| Crystal | Space group | Functional | Result |
|---|---|---|---|
| tetragonal Li2MgPuO4 | I-4m2 | DFT (r2SCAN) | cohesive energy 5.17 eV/atom; density 6.60 g/cm³ |
| monoclinic Tl3Rh2NpSe6 | C2/m | DFT (r2SCAN) | cohesive energy 3.81 eV/atom; density 8.54 g/cm³; formation energy with spin-orbit coupling -0.728 eV/atom |
| monoclinic Ba8IrAu2 | C2/m | r2SCAN+rVV10 | cohesive energy 3.33 eV/atom; density 5.13 g/cm³ |
| Mn3Ga | I4/mmm | DFT (r2SCAN) | cohesive energy 3.29 eV/atom |
| rhombohedral Rb3Np3TiS8 | R-3m | r2SCAN+rVV10 | cohesive energy 4.93 eV/atom; density 4.95 g/cm³; formation energy with spin-orbit coupling -1.789 eV/atom |
| trigonal Pu2PON | P3m1 | DFT (r2SCAN) | cohesive energy 5.56 eV/atom; density 10.84 g/cm³; formation energy with spin-orbit coupling -2.102 eV/atom |
| ZrFeRhIn | F-43m | DFT (r2SCAN) | cohesive energy 4.97 eV/atom; density 9.07 g/cm³ |
| perovskite-type EuRh3B | - | DFT (r2SCAN) | cohesive energy 5.47 eV/atom; density 10.44 g/cm³ |
| orthorhombic V3AlN | Cmcm | DFT (r2SCAN) | cohesive energy 5.21 eV/atom; density 5.39 g/cm³ |
| hexagonal Ce5CuSn3 | P63/mcm | DFT (r2SCAN) | cohesive energy 4.35 eV/atom; density 7.09 g/cm³; formation energy with spin-orbit coupling -0.615 eV/atom |
| hexagonal Nb2Se3 | P63/mmc | r2SCAN+rVV10 | cohesive energy 5.24 eV/atom; states at Fermi level 0.273 per eV per atom |
| monoclinic ordered In0.5Al0.5S | Cm | AFQMC | cohesive energy 4.042 eV/atom |
| triclinic TlPuSiS4 | P-1 | r2SCAN+rVV10 | cohesive energy 4.57 eV/atom; density 5.82 g/cm³; formation energy with spin-orbit coupling -1.219 eV/atom |
| O1-NiO2 | - | r2SCAN+rVV10 | cohesive energy 4.46 eV/atom; density 5.22 g/cm³ |